Al2InSb3 (101) [Cc]; r²SCAN+rVV10; surface energy σ: 0.69 J/m^2
BPt2Tm (0001) [P6222]; r2SCAN; surface energy σ: 1.90 J/m^2
CuSc2Zn (111) [Fm-3m]; r²SCAN+rVV10; surface energy σ: 1.66 J/m^2
CaYMnZrO6 [Cc], (110) surface; r2SCAN; surface energy σ: 1.08 J/m^2
δ-TiU2 (0001); r2SCAN; surface energy σ: 2.32 J/m^2
FeTi (110) [Pm-3m], top layer FeTi, then FeTi; r2SCAN; surface energy σ: 2.95 J/m^2
Ga2MoTi3 (100) [Cmmm], 6.4 Å film; SG4 (remark: doubtful: it includes the strain energy of another functional's geometry); surface energy σ: 2.41 J/m^2
rocksalt SbTm (110), top layer a half-occupied layer of SbTm, then SbTm; r²SCAN+rVV10; surface energy σ: 1.15 J/m^2
LaCo2As2 [I4/mmm], (101) surface, ending in half a plane of La over Co; r2SCAN; surface energy σ: 1.40 J/m^2
AsHgSbSn3 (100) [P21/m], 8.7 Å film; BEEF-vdW (remark: doubtful: it includes the strain energy of another functional's geometry); surface energy σ: 0.23 J/m^2
B4Bi2Hf8Pb3Tl3 (010) [Pmm2]; r²SCAN+rVV10; surface energy σ: 0.48 J/m^2
CaIr2Zr (110) [P4/mmm], 9.1 Å film; HSE06 (remark: doubtful: it includes the strain energy of another functional's geometry); surface energy σ: 1.74 J/m^2
AgZn2InTe4 [I-42m], (102) surface; r²SCAN+rVV10; surface energy σ: 0.42 J/m^2
rocksalt SSr (110) [Fm-3m], 6.3 Å film; HSE06; surface energy σ: 0.93 J/m^2
BaNOY (100) [Pca21], 7.1 Å film; HSE06; surface energy σ: 0.82 J/m^2
HNiO2 (101) [Cm]; r²SCAN+U; surface energy σ: 0.63 J/m^2
α-C3Mg2 (001), 7.4 Å film; SCAN (remark: doubtful: it includes the strain energy of another functional's geometry); surface energy σ: 1.16 J/m^2
As2GaIn (010) [Pmn21]; r²SCAN+rVV10; surface energy σ: 0.68 J/m^2
BrISr (0001) [P-3m1]; r²SCAN+rVV10; surface energy σ: 0.08 J/m^2
PbAlO(BO3) [Pnma], (101) surface; r2SCAN; surface energy σ: 0.78 J/m^2
CdHgPo2 (210) [Pnma]; r²SCAN+rVV10 (remark: perhaps lowered by a distortion); surface energy σ: 0.31 J/m^2
In6S7 [P21/m], (001) surface; r2SCAN (remark: may be polar); surface energy σ: 0.36 J/m^2
MgNNbO5Sc2 (112) [P1]; r2SCAN; surface energy σ: 1.48 J/m^2
CuNaO (311) [Cmme]; r2SCAN; surface energy σ: 0.60 J/m^2
Mg2PdBi [P4/mmm], (110) surface, 9.3 Å film; MS-PBEl (remark: doubtful: it includes the strain energy of another functional's geometry); surface energy σ: 0.71 J/m^2
BiIr2O6 (0001) [P-31m]; r2SCAN; surface energy σ: 0.63 J/m^2
AlCo4Mn2Sn (01-15) [R-3m]; r2SCAN; surface energy σ: 2.20 J/m^2
BiSc2Se (10-14) [R-3m]; r²SCAN+rVV10; surface energy σ: 0.62 J/m^2
CuMgP (11-20) [P63mc], 5.9 Å film; HSE12s (remark: doubtful: it includes the strain energy of another functional's geometry); surface energy σ: 0.70 J/m^2
tetragonal Mo2B [I4/mcm], (001) surface; r2SCAN; surface energy σ: 3.00 J/m^2
Al6Fe5 (100) [Immm]; r2SCAN; surface energy σ: 1.69 J/m^2
BaAg [Pnma], (210) surface; r²SCAN+rVV10; surface energy σ: 0.56 J/m^2